First-principles data

[r²SCAN+rVV10] rhombohedral Bi8Se3 (R-3m, no. 166): volume of the unit cell (hexagonal axes, Z = 3) = 1067 Å³, volume per atom = 32.34 Å³
[SevenNet-0 (machine-learned potential)] monoclinic Mn3Cu2IrSi6 (C2/m, no. 12): unit cell volume (Z = 2) = 287.7 Å³, volume per atom = 11.99 Å³
[DFT-HSE06] orthorhombic Ca2Ga2O5 (Pnma, no. 62): cell volume V = 436.0 Å³, number of formula units Z = 4, volume per atom = 12.11 Å³
[r²SCAN+U+rVV10] tetragonal Cs2TiBr4 (I4/mmm, no. 139): unit-cell volume = 513.7 Å³, number of atoms in the cell = 14
[DFT-r2SCAN] K2Nb2MoO9 (Pm): unit cell volume = 365.7 Å³, number of formula units Z = 2, volume per atom = 13.06 Å³
[MACE-MPA-0 (machine-learned potential)] monoclinic Ti2NbMo5 (C2/m, no. 12): unit cell volume = 258.0 Å³, number of formula units Z = 2
[DFT-PBEsol] hexagonal ordered NiAs0.5Sb0.5 (P-6m2, no. 187): volume of the unit cell (4 atoms) = 61.55 Å³, volume per atom = 15.39 Å³
[DFT (LDA)] ReO3-type tungsten trioxide: cell volume = 54.32 Å³, number of formula units Z = 1
[DFT-PBEsol] trigonal Fe2RuTe6 (P-31m, no. 162): conventional cell volume (9 atoms) = 191.1 Å³
[DFT-r2SCAN] rhombohedral ZnInAsTe (R3m, no. 160): volume of the unit cell (hexagonal axes) = 343.3 Å³, number of atoms in the cell = 12, volume per atom = 28.61 Å³
[PET-OMat-S (machine-learned potential)] monoclinic Cu3Al2NiO6 (C2/m, no. 12): unit-cell volume (24 atoms) = 252.4 Å³
[PET-OMat-S (machine-learned potential)] tetragonal V2RhGa (I4/mmm, no. 139): unit-cell volume = 220.0 Å³, number of atoms in the cell = 16, volume per atom = 13.75 Å³
[PW91] AlVO4 (Cmmm): cell volume V (Z = 2) = 114.7 Å³
[PET-MAD-S 1.6 (machine-learned potential)] NaCuZrTe3 (Pnma): cell volume V (Z = 4) = 660.2 Å³, volume per atom = 27.51 Å³
[DFT-PBE] tetragonal ordered ZrSn0.5Ge0.5O4 (I-42m, no. 121): volume of the conventional unit cell (24 atoms) = 270.1 Å³
[DFT-PBE] monoclinic Cs5RbCl6 (P2/m, no. 10): unit-cell volume (Z = 1) = 433.7 Å³
[DFT-HSE06] tetragonal PdPtAgAl (I4/mmm, no. 139): unit cell volume (Z = 4) = 243.0 Å³, volume per atom = 15.19 Å³
[PET-OMat-S (machine-learned potential)] tetragonal AuZr2 (I4/mmm, no. 139): unit cell volume (Z = 2) = 127.6 Å³
[DFT-r2SCAN] triclinic AgTeOF5 (P-1, no. 2): unit-cell volume = 238.9 Å³, number of atoms in the cell = 16
[DFT-r2SCAN] tetragonal Mg3ZnS4 (I-42m, no. 121): cell volume V = 349.0 Å³, number of formula units Z = 2
[DFT-r2SCAN] Ni3As2Te2 (C2/m): unit-cell volume (14 atoms) = 246.9 Å³
[r²SCAN+rVV10] trigonal In2B4N3Sb3 (P3m1, no. 156): conventional cell volume (Z = 1) = 189.0 Å³
[DFT-PBEsol] triclinic Ca2MgTl4Al2 (P-1, no. 2): volume of the conventional unit cell (9 atoms) = 222.3 Å³
[r²SCAN+rVV10] La2O2Se (P-3m1): cell volume (5 atoms) = 102.9 Å³